First-principles data

[r²SCAN+rVV10] GaSCl (space group Pmn21), at 600 K: frequency below which heat is carried in 100 nm grains (50%) = 61 cm-1, frequency below which heat is carried in 100 nm grains (90%) = 163 cm-1
[r²SCAN+rVV10] Cu3Se2TaTe2 (space group Cmm2), 300 K: frequency below which heat is carried in 100 nm grains (50%) = 40 cm-1, frequency below which heat is carried in 100 nm grains (90%) = 70 cm-1
[r2SCAN meta-GGA] AgBiIn4S8 (space group R3m), 300 K: frequency below which heat is carried in 100 nm grains (50%) = 34 cm-1, frequency below which heat is carried in 100 nm grains (90%) = 129 cm-1
[r2SCAN meta-GGA] La3UO6Cl3 (space group P63/m), at 300 K: frequency below which heat is carried in 100 nm grains (50%) = 61 cm-1, frequency below which heat is carried in 100 nm grains (90%) = 401 cm-1
[r²SCAN+rVV10] Ga4MgMnSe8 (space group P-4), 300 K: frequency below which heat is carried in 100 nm grains (50%) = 46 cm-1, frequency below which heat is carried in 100 nm grains (90%) = 92 cm-1
[r2SCAN meta-GGA] MnSc2Se4 (space group Fd-3m), 300 K: frequency below which heat is carried in 100 nm grains (50%) = 50 cm-1, frequency below which heat is carried in 100 nm grains (90%) = 150 cm-1
[r²SCAN+rVV10] AuInSe2 (space group I-42m), 300 K: frequency below which heat is carried in 100 nm grains (50%) = 27 cm-1, frequency below which heat is carried in 100 nm grains (90%) = 64 cm-1
[r2SCAN meta-GGA] Ba2IrO5 (space group Pnma), 300 K: frequency below which heat is carried in 100 nm grains (50%) = 51 cm-1, frequency below which heat is carried in 100 nm grains (90%) = 214 cm-1
[r²SCAN+rVV10] BiCaSe4Y (space group P2/m), 600 K: frequency below which heat is carried in 100 nm grains (50%) = 54 cm-1, frequency below which heat is carried in 100 nm grains (90%) = 152 cm-1
[r²SCAN+U] olivine-type CaMnO4Si, 600 K: frequency below which heat is carried in 100 nm grains (50%) = 79 cm-1, frequency below which heat is carried in 100 nm grains (90%) = 398 cm-1
[r2SCAN meta-GGA] MgSc2O4 (space group Fd-3m), at 300 K: frequency below which heat is carried in 100 nm grains (50%) = 123 cm-1, frequency below which heat is carried in 100 nm grains (90%) = 326 cm-1